Task: estimate the evGW0 from r²SCAN result for Li2BaTe2 (Pnma).
Answer: minimum direct band gap (evGW0) 3.38 eV